Calculated properties

| compound | symmetry | theory | shortest distance from Br to its first shell of neighbours [Å] | longest distance from Br to its first shell of neighbours [Å] |
|---|---|---|---|---|
| monoclinic Ba2CN2Br2 | C2/m | r2SCAN | 3.271 | 4.018 |